Computed values

DFT (PBEsol) predicts that Te substituting for Se in La3BiSe2 (P-3m1) (1 in 8) has a substitution energy of 0.88 eV.
r²SCAN+SOC gives FrAuCl4 (C2/c) a valence spin splitting of 0.00 meV, a valence spin splitting coefficient α of 0.00 eV Å, a conduction spin splitting of 0.00 meV and a conduction spin splitting coefficient α of 0.00 eV Å.
r2SCAN meta-GGA gives the Rb-Au-Tl compound RbAu3Tl4 (P4/mmm, No. 123) an interband ε2 (0.5 eV) of 63, an interband ε2 (0.75 eV) of 28, an interband ε2 (1 eV) of 17, an interband ε2 (1.25 eV) of 17, an interband ε2 (1.5 eV) of 15 and an interband ε2 (2 eV) of 16.
r2SCAN meta-GGA gives Ba2Ti2O5 (barium titanium oxide) (P4/mmm, No. 123) a bulk modulus of 132 GPa.
r2SCAN meta-GGA predicts that the Ni-Pt-Sn compound Ni3Pt4Sn (I4/mmm, No. 139) has a net moment of 0.41 μB per atom.
r²SCAN+SOC predicts that mobile electrons in AgCuCdSiS4 (I-4, No. 82) has a Seebeck coefficient at 300 K (doping 1e+18 per cm³) of -298 μV/K, a Seebeck coefficient at 300 K (doping 1e+19 per cm³) of -125 μV/K and a Seebeck coefficient at 300 K (doping 1e+20 per cm³) of -34 μV/K.
BEEF-vdW predicts that Ca2SrZr2O7 (I4/mmm) has a hole mass (harmonic mean over directions) of 1.449 m_e.
r2SCAN meta-GGA gives the Y-Mg-Ni compound Y11Mg9Ni4 (Cmmm, No. 65) a magnetisation of 0.022 T and a spin polarisation at Fermi level of 2 %.